Simulation summary

crystal, space group, functional, volume of the unit cell [Å³], number of atoms in the cell
tetragonal Sc2AuIn, "P4/mmm, #123", PET-MAD-S 1.6 (machine-learned potential), 83.76, 4